Calculated properties

## Mo2FeCo3 in P63/mmc
DFT (r2SCAN) results
energy above the ground-state hull: 147 meV/atom
cohesive energy per atom: 4.94 eV/atom
N(EF): 1.03 per eV per atom
band-structure Sommerfeld coefficient γ_band: 14.58 mJ/(mol K²)
crystallographic density Dx: 9.45 g/cc

## hexagonal Au₂Zn₃Zr in P6/mmm, no. 191
DFT (r2SCAN) results
energy above the ground-state hull: 35 meV/atom
cohesive energy per atom: 3.16 eV/atom
N(EF): 0.33 per eV per atom
band-structure Sommerfeld coefficient γ_band: 4.62 mJ/(mol K²)
crystallographic density Dx: 11.2 g/cc
formation energy per atom including spin-orbit coupling: -0.359 eV/atom

## Pd5AgP in P4/mmm
DFT (r2SCAN) results
energy above the ground-state hull: 6 meV/atom
cohesive energy per atom: 4.15 eV/atom
N(EF): 0.38 per eV per atom
band-structure Sommerfeld coefficient γ_band: 6.30 mJ/(mol K²)
crystallographic density Dx: 10.42 g/cc

## hexagonal Cr₃Hf₂Si in P6₃/mmc, no. 194
DFT (r2SCAN) results
energy above the ground-state hull: 171 meV/atom
cohesive energy per atom: 4.87 eV/atom
N(EF): 0.81 per eV per atom
band-structure Sommerfeld coefficient γ_band: 11.46 mJ/(mol K²)
crystallographic density Dx: 9.98 g/cc
formation energy per atom including spin-orbit coupling: -0.228 eV/atom